Calculated properties

MgCoH3 in R-3c, double counting: following, kelvin: 600; PBEsol+DMFT at 600 K, paramagnetic; paramagnetic DMFT band gap 0.0 eV; correlation-induced mass enhancement calculated with DMFT 1.4; DMFT electronic specific heat coefficient per formula unit 3.2 mJ/(mol K²); maximum persistent local magnetic moment along one axis in the paramagnetic state (DMFT) 0.2 μ_B; largest equal-time local moment ⟨m_z²⟩^(1/2) from dynamical mean-field theory (DMFT) 1.22 μ_B
NaRuO2 in C2/m, #12, double counting: following, kelvin: 600; PBEsol+DMFT at 600 K, paramagnetic; paramagnetic DMFT band gap 0.0 eV; correlation-induced mass enhancement calculated with DMFT 2.4; DMFT electronic specific heat coefficient per formula unit 50.0 mJ/(mol K²); maximum persistent local magnetic moment along one axis in the paramagnetic state (DMFT) 0.7 μ_B; largest equal-time local moment ⟨m_z²⟩^(1/2) from dynamical mean-field theory (DMFT) 1.38 μ_B
TiCrGe in P-62m, #189, double counting: fixed, kelvin: 600; PBEsol+DMFT at 600 K with a fixed double counting, paramagnetic; paramagnetic DMFT band gap 0.0 eV; correlation-induced mass enhancement calculated with DMFT 2.7; DMFT electronic specific heat coefficient per formula unit 43.6 mJ/(mol K²); DMFT persistent local moment 1.7 μ_B; instantaneous local moment from dynamical mean-field theory 2.61 μ_B
AlB2-type MnB2; PBEsol+DMFT at 600 K with a fixed double counting, paramagnetic; paramagnetic DMFT band gap 0.0 eV; largest equal-time local moment ⟨m_z²⟩^(1/2) from dynamical mean-field theory (DMFT) 2.53 μ_B; maximum persistent local magnetic moment along one axis in the paramagnetic state (DMFT) 1.9 μ_B; vs experiment: band gap = 0 eV (a metal, no gap)